- FrAu$_{2}$CuS$_{2}$ (C2/m): DFT (r2SCAN) wavenumber of the lowest-lying optical phonon at the Brillouin zone centre (negative if imaginary) 40.24 cm-1, mean clamped-ion dielectric constant 4.965, direction-averaged n(0) 2.228
- LaLu$_{3}$O$_{6}$ (Pmn2$_{1}$), +1% biaxial strain in the (100) plane: DFT (PBEsol) wavenumber of the lowest-lying optical phonon at the Brillouin zone centre (negative if imaginary) 47.71 cm-1, mean clamped-ion dielectric constant 5.026, direction-averaged n(0) 2.242